{"formula": "V2CN", "sg": "P-6m2", "xc": "r2SCAN", "min. optical phonon freq. at Γ (imag. as negative) [cm⁻¹]": 301.8, "phonon-limited basal-plane resistivity at room temperature [μΩ cm]": 28.77, "phonon-limited resistivity along the c axis at room temperature [μΩ cm]": 7.802, "electron-phonon interaction constant lambda": 0.478, "electron mean free path at room temperature [nm]": 5.640}
{"formula": "marcasite-type FeSe2", "sg": "Pnnm", "case": "at 4 GPa", "xc": "r2SCAN", "computed minimum direct band gap [eV]": 1.343}
{"formula": "MnOF2", "sg": "Cc", "xc": "r²SCAN+U", "mass density [g/cm³]": 4.32}
{"formula": "PdAu", "sg": "I41/amd", "xc": "r²SCAN+rVV10", "mass density [g/cm³]": 15.82, "energy relative to the most stable decomposition products [meV atom⁻¹]": -14, "atomisation energy per atom [eV/atom]": 4.24, "N(E_F) [per eV per atom]": 0.36}
{"formula": "MgPdCd", "sg": "I4mm", "xc": "r2SCAN", "volume per atom [Å³ per atom]": 18}
{"formula": "Mn3CoN", "sg": "Pm-3m", "xc": "r2SCAN", "mass density [g/cm³]": 6.55, "atomisation energy per atom [eV/atom]": 4.14, "N(E_F) [per eV per atom]": 0.41}
{"formula": "LiPdBi", "sg": "I4mm", "xc": "r²SCAN+rVV10", "magnetic moment [Bohr magnetons per atom]": 0.0}
{"formula": "Ta2IrCo5", "sg": "Amm2", "xc": "MACE-MPA-0 (machine-learned potential)", "formation enthalpy [eV/atom]": -0.3}